Q: What does DFT-r2SCAN give for BaNpNbO6 (space group P-31c, #163)?
A: The distance to the convex hull is 92 meV atom⁻¹, the cohesive energy (E_coh) is 6.50 eV atom⁻¹, the density is 6.18 g/cm³ and the E_form (SOC) is -3.181 eV atom⁻¹.

Task: estimate the DFT-r2SCAN result for NbPd9Al2 (space group P4/mmm).
Answer: ρ × λ (worst axis) 29.2 ×10⁻¹⁶ Ω m²

Q: What does DFT-r2SCAN give for Ca3Ni6SiB2 (space group R-3m, #166)?
A: The enthalpy of formation is -0.41 eV atom⁻¹.

Q: What does r²SCAN+rVV10 give for monolayer SnSe on Bi(01-12)?
A: The unrelaxed work of separation W_sep is 0.449 J m⁻², the interlayer distance is 3.25 Å, the work function Φ of the contact is 4.04 eV and the vacuum level (VL) shift due to the added sheet is 0.108 eV.

Task: estimate the DFT-r2SCAN result for Zr5Ge2Bi2 (space group Cmce, #64).
Answer: density of electronic states at εF 0.61 per eV per atom

Task: estimate the r²SCAN+rVV10 result for a (10-1)-oriented surface of HgIn4Te3 (space group C2/m, #12).
Answer: E_vac − EF 4.43 eV

Q: What does r²SCAN+rVV10 with HSE06 band edges give for In on Ag's site in Ag2InGaSe4 (space group I-4) (site 2a at 0 0 0, in the growth that favours it most) (remark: further charges may be stable)?
A: The defect formation energy of the +2 charge state for EF at the valence band edge is -0.75 eV, the defect formation energy of the +1 charge state for EF at the valence band edge is 0.39 eV and the defect formation energy of the 0 charge state for EF at the valence band edge is 1.56 eV.

Q: What does DFT-r2SCAN give for Sc3Ni4Si4 (space group Immm, #71)?
A: The real dielectric function ε1(633 nm) is 5.8 and the imaginary part of the dielectric constant at a wavelength of 633 nm is 20.

Task: estimate the HSE06+SOC result for p-type conduction in AlPO4 (space group I-4, #82) (remark: The holes are so heavy that they may hop rather than move in bands, which the calculation assumes).
Answer: absolute Seebeck coefficient S(T = 600 K) at doping level N = 1e+18 cm⁻³ 864 uV/K, absolute Seebeck coefficient S(T = 600 K) at doping level N = 1e+19 cm⁻³ 665 uV/K, absolute Seebeck coefficient S(T = 600 K) at doping level N = 1e+20 cm⁻³ 467 uV/K and absolute Seebeck coefficient S(T = 600 K) at doping level N = 1e+21 cm⁻³ 273 uV/K

Q: What does r²SCAN+rVV10 with HSE06 band edges give for SiS2(110) on a rhombohedral BaTiO3(11-20) substrate?
A: The VBM of the film relative to the substrate is -0.28 eV and the CBM of the film relative to the substrate is -0.07 eV.

Q: What does DFT-HSE06 give for a (10-10)-oriented surface of Al3PAs2 (space group P6_3mc, #186) (6.9 Å thin film)?
A: The surface ionization potential (IP) is 5.90 eV.

Q: What does DFT-r2SCAN give for FeCoAs6 (space group C2/m, #12)?
A: The As 4p orbital occupancy per atom is 3.4 and the DOS-weighted average of E − EF over occupied As 4p states is -3.49 eV.